Simulation summary

Task: estimate the OFR2 result for Ca2Mg3Cu [R-3m].
Answer: volume of the unit cell (hexagonal axes, 18 atoms) 437.8 Å³

Task: estimate the PET-OMAD-S (machine-learned potential) result for TaNbAsP [Imm2].
Answer: unit-cell volume 130.8 Å³ and number of formula units Z 2

Task: estimate the DFT (r2SCAN) result for ZrTi4Be5 [P4/mmm].
Answer: cell volume (10 atoms) 131.9 Å³ and volume per atom 13.19 Å³

Task: estimate the DFT-PBE result for AuIn4 [Ccce].
Answer: conventional cell volume (Z = 4) 520.9 Å³

Task: estimate the hybrid DFT (HSE06) result for BiInSe3 [P21/m].
Answer: volume of the unit cell 288.5 Å³ and number of atoms in the cell 10

Task: estimate the TM result for TiNiPd2 [P4/mmm].
Answer: unit cell volume 54.40 Å³ and number of atoms in the cell 4

Task: estimate the DFT (r2SCAN) result for YB [Cmcm].
Answer: unit cell volume (Z = 8) 293.0 Å³

Task: estimate the PET-OMat-S (machine-learned potential) result for Pd2AlSn3 [Pn-3m].
Answer: unit cell volume (Z = 2) 262.4 Å³